Computed values

Li5NCl2 (R-3m) by DFT-r2SCAN -> in-plane (ab) electron effective mass 0.53 m0, c-axis electron effective mass 0.40 m0
F₆HfV (#12) by r2SCAN+U -> conduction-band effective mass along the bc-plane normal 1.3 m0, electron effective mass along b 1.8 m0, c-axis electron effective mass 1.8 m0
Rb3ErY2S6 (C2/m) by r2SCAN+rVV10 -> electron effective mass along b 0.50 m0, effective electron mass in the a direction 0.50 m0, effective mass of electrons along the ab-plane normal 0.67 m0
K2CaYbSb2 (P-4m2) by r2SCAN+rVV10 -> in-plane (ab) electron effective mass 0.77 m0, c-axis electron effective mass 0.55 m0
Ca₈Co₃O₂₈Si₈Zn (#81) by r2SCAN+U -> in-plane (ab) electron effective mass 0.47 m0, c-axis electron effective mass 0.55 m0
As₄Cd₂Ge (#62) by DFT-r2SCAN -> c-axis electron effective mass 0.10 m0, electron effective mass along b 0.18 m0, effective electron mass in the a direction 0.29 m0
F₉Ge₃Mo (#9) by r2SCAN+U -> effective mass mn* for electrons 14° away from the a axis 1.1 m0, electron effective mass along b 2.1 m0, effective electron mass at 14° to the ab-plane normal 3.2 m0
Mg₂Se₄Si (#62) by DFT-r2SCAN -> electron effective mass along b 0.32 m0, effective electron mass in the a direction 0.39 m0, c-axis electron effective mass 1.6 m0
ClCs₃O (#62) by r2SCAN+rVV10 -> electron effective mass along b 0.37 m0, c-axis electron effective mass 0.40 m0, effective electron mass in the a direction 0.40 m0
NbRb₃S₈Y₃ (#166) by r2SCAN+rVV10 -> in-plane (ab) electron effective mass 1.7 m0, c-axis electron effective mass 6.9 m0
O₄VW (#33) by r2SCAN+U -> c-axis electron effective mass 1.3 m0, effective electron mass in the a direction 1.4 m0, electron effective mass along b 7.2 m0
C₁₃H₁₆N₂O₄ (#2) by r2SCAN+rVV10 -> electron effective mass along an axis tilted 15 degrees from [11̄0] 0.78 m0, conduction-band effective mass along the [110] axis 9.2 m0
KO₅PaTi (#15) by DFT-r2SCAN -> me* (7° from [001]) 47 m0
CdAu2O4 (I41/a) by DFT-r2SCAN -> in-plane (ab) electron effective mass 2.5 m0, c-axis electron effective mass 5.1 m0
Ba2SnS3F2 (Pnma) by DFT-r2SCAN -> effective electron mass in the a direction 0.79 m0, c-axis electron effective mass 1.1 m0, electron effective mass along b 5.4 m0
C₁₅H₉NO₂ (#2) by r2SCAN+rVV10 -> effective electron mass in the a direction 2.5 m0, effective mass of electrons at an angle of 6° to the crystallographic b axis 32 m0
Ga2GeS (I-42d) by DFT-r2SCAN -> in-plane (ab) electron effective mass 0.097 m0, c-axis electron effective mass 0.090 m0
AsBrO₈P₂ (#12) by DFT-r2SCAN -> electron effective mass along an axis tilted 4 degrees from [101] 0.31 m0, electron effective mass along b 0.56 m0, conduction-band effective mass along the [101̄] axis 15 m0
Cs2SiTe2Se (C2/m) by r2SCAN+rVV10 -> electron effective mass m* along a direction tilted 20° from the reciprocal axis a* 0.86 m0, electron effective mass along b 1.7 m0, me* (20° from [001]) 2.3 m0
yttrium iodide (YI₃) (#148) by r2SCAN+rVV10 -> in-plane (ab) electron effective mass 1.1 m0, c-axis electron effective mass 28 m0
O₈PbU₃ (#2) by r2SCAN+U -> effective electron mass in the a direction 3.4 m0, electron effective mass along an axis tilted 2 degrees from [011̄] 38 m0
TlIn2GaF6 (R-3) by DFT-r2SCAN -> in-plane (ab) electron effective mass 0.58 m0, c-axis electron effective mass 0.46 m0
K3PaPu3Se8 (R-3m) by r2SCAN+rVV10 -> in-plane (ab) electron effective mass 30 m0
GaPSe4 (C2/c) by r2SCAN+rVV10 -> conduction-band effective mass along the [101̄] axis 0.46 m0, electron effective mass along b 0.78 m0, conduction-band effective mass along the [101] axis 0.81 m0